DFT results

## MgO3Pd (R-3)
PET-OMat-S (machine-learned potential) results
lowest optical-branch frequency at the BZ center (negative for an imaginary mode): 221.4 cm^-1
mean κ_lat (T = 300 K): 18.23 W/m·K
300 K lattice thermal conductivity (LTC) transverse to the c axis: 20.66 W/m·K
c-axis component of the lattice thermal conductivity tensor at 300 K: 13.36 W/m·K
average κ_L at 300 K (isotopically pure): 18.70 W/m·K

## HfPd2Pt (P4/mmm)
r²SCAN results
average volume per atom: 16 Å^3/atom

## trigonal HfS2 (0001)/cuprite Cu2O (111)
r2SCAN+rVV10 results
work per unit area to separate the interface into two free surfaces: 0.66 J m⁻²
shortest interatomic distance across the interface: 2.25 Å
interface dipole potential: 0.59 eV

## Ca5Al2Sb6 (Pbam), Sb vacancy, site 4h at 0.02 0.4 0.5, in the growth that favours it most
r2SCAN+rVV10 with HSE06 band edges results
formation energy ΔE_f with the Fermi level at the center of the bandgap: 1.08 eV

## Co8Cr (I4/mmm)
GGA-PBEsol results
remark: doubtful
net magnetic moment μ: 1.0 μB/atom

## Hf2IrGa2 (P4/mnc)
r²SCAN results
occupation n_5d per Hf atom: 3.0
Hf 5d-band center vs. E_F (occupied states): -2.55 eV
occupation n_5d per Ir atom: 7.9
Ir 5d-band center vs. E_F (occupied states): -3.03 eV
occupation n_4s per Ga atom: 1.0
Ga 4s-band center vs. E_F (occupied states): -7.47 eV

## ordered InAs0.5P0.5 (I-42d)
r2SCAN + SOC results
remark: The undoped crystal's own electrons and holes change the coefficient by 10 μV/K or more up to 10¹⁸ per cm³ at 600 K and up to 10¹⁹ at 900 K, and the second set's often at heavier doping and lower temperature too. Those values hang on the gap, and on giving electrons and holes the same relaxation time. r2SCAN usually makes a gap too narrow. HSE06 gives these bands a gap of 0.88 eV
300 K thermoelectric power (TEP) without doping: -745 μV K⁻¹
600 K thermoelectric power (TEP) without doping: -354 μV K⁻¹
900 K thermoelectric power (TEP) without doping: -220 μV K⁻¹

## O25P6Sr10 (P3)
r2SCAN shifted to the HSE06 gap results
n(0): 1.66
ion-clamped dielectric constant: 2.75
index of refraction n for 589 nm light: 1.67
optical anisotropy Δn in the long-wavelength limit: 0.005
optical anisotropy Δn (589 nm): 0.008
Abbe number (ν_d): 59

## ScCo2 (Fd-3m)
r²SCAN results
density: 6.60 g cm⁻³
energy above the convex hull of competing phases: -49 meV atom⁻¹
cohesive energy per atom: 4.77 eV/atom
electronic density of states at the Fermi level N(E_F): 0.98 per eV per atom

## Co4Nb2PtW (Pmmm)
PET-OMat-S (machine-learned potential) results
lowest optical-branch frequency at the BZ center (negative for an imaginary mode): 97.82 cm^-1

## Al2O9Y4 (P2_1/c), magnesium on the aluminum site, Wyckoff position 4e at (0.35, 0.68, 0.89)
r2SCAN with HSE06 band edges results
emission FWHM at 300 K for electron capture in charge state 0: 0.78 eV

## C15H12N4OS (P-1)
HSE results
computed smallest direct gap: 3.58 eV
computed band gap with SOC: 3.56 eV

## In3WO6 (R-3), transition: Néel
HSE06 fit to orders results
T_N^MF (HSE06, energy mapping): 1136 K
Curie–Weiss temperature Θ_CW from a spin-model fit to HSE06 energies of magnetic orders: -1239 K
spin-wave velocity (HSE06, total-energy mapping): 65.9 km s⁻¹

## (110)-oriented F8NiY2 surface (C2/m), slab thickness = 5.5 Å
HSE results
computed energy band gap: 6.2 eV

## Li2SbSeTe3Y (Pm)
GGA-PBEsol results
average volume per atom: 26 Å^3/atom

## CsCuFe2SSe3 (Imm2)
HSE results
computed energy band gap: 1.3 eV

## C7H6N4Zn (C2/c), hydrogen monovacancy, frac. coords [0.01, 0.24, 0.88], Wyckoff symbol 8f
HSE results
E(+/0) - E_VBM: 1.26 eV
E_CBM - E(+/0): 3.93 eV
E(0/-) - E_VBM: 4.29 eV
E_CBM - E(0/-): 0.90 eV

## Au3LaSn (Cmcm)
r²SCAN results
occupation n_5d per La atom: 2.1
La 5d-band center vs. E_F (occupied states): -2.80 eV
occupation n_4f per La atom: 0.2
La 4f-band center vs. E_F (occupied states): -2.25 eV
occupation n_5d per Au atom: 9.6
Au 5d-band center vs. E_F (occupied states): -4.80 eV

## CdCu2GeSeTe3 (Cm), valence-band holes
r2SCAN + SOC results
remark: The undoped crystal's own electrons and holes change the coefficient by 10 μV/K or more up to 10¹⁹ per cm³ at 300 K, up to 10²⁰ at 600 K and up to 10²⁰ at 900 K, and the second set's often at heavier doping and lower temperature too. Those values, of which some even have their sign reversed, hang on the gap, and on giving electrons and holes the same relaxation time. r2SCAN usually makes a gap too narrow. HSE06 gives these bands a gap of 0.52 eV
maximum PF/τ at 300 K: 5.5 ×10¹⁰ W/(m K² s)
maximum PF/τ at 600 K: 22 ×10¹⁰ W/(m K² s)
maximum PF/τ at 900 K: 43 ×10¹⁰ W/(m K² s)

## Mg5Pt4Sn (P4/mmm)
r²SCAN results
K_0: 99 GPa

## AlGeZr2 (P2_1/m)
r²SCAN results
interband part of Im ε(ω) at a photon energy of 3 eV: 14
interband part of Im ε(ω) at a photon energy of 5 eV: 10

## RuTa11 (Immm)
r²SCAN results
real part ε_1 of the complex permittivity for 633 nm light: -3.0
ε_2 at 633 nm: 18

## tetragonal BaO4W, tantalum on the tungsten site
r2SCAN with HSE06 band edges results
remark: further charges may be stable
emission FWHM at 300 K for electron capture in charge state 0: 0.62 eV

## NiSeTe (Cm)
r2SCAN+rVV10 results
unscreened intraband plasma energy: 3.16 eV
minimum principal-axis bare plasma energy ħω_p,min: 2.39 eV
position of the lowest plasmon resonance: 4.86 eV
spectral width of the transmission window above the plasmon: 0.00 eV
plasmonic figure of merit −ε′/ε″ at 633 nm: 0.23
solar-weighted absorptance of an optically thick sample: 41 %